{"formula": "SrNi4B4", "sg": "P42/n", "xc": "r2SCAN", "principal EFG component V_zz at the Sr site [×10²¹ V/m²]": 10.6, "η of the EFG at Sr": 0.00, "size of the Sr NMR quadrupolar coupling C_Q [MHz]": 78.0, "highest pure quadrupole resonance frequency of strontium [MHz]": 13.0, "principal EFG component V_zz at the Ni site [×10²¹ V/m²]": 1.69, "η of the EFG at Ni": 0.79}
{"formula": "Co3Ni", "sg": "P-6m2", "xc": "r2SCAN", "principal EFG component V_zz at the Ni site [×10²¹ V/m²]": 0.08, "η of the EFG at Ni": 0.00, "size of the Ni NMR quadrupolar coupling C_Q [MHz]": 0.310, "highest pure quadrupole resonance frequency of nickel [MHz]": 0.155}